{"compound": "UNiGe", "space_group": "Pnma", "method": "DFT (r2SCAN)", "largest atomic moment [μB]": 2.14, "magnetisation [T]": 0.00, "size of the spin polarisation at Fermi level [%]": 0.00, "lead of parallel spins over the best other order [meV per magnetic atom]": -45}
{"compound": "orthorhombic Sr2FeTi2N5", "space_group": "Immm", "method": "DFT (r2SCAN)", "largest atomic moment [μB]": 2.20, "magnetisation [T]": 0.00, "lead of parallel spins over the best other order [meV per magnetic atom]": -250}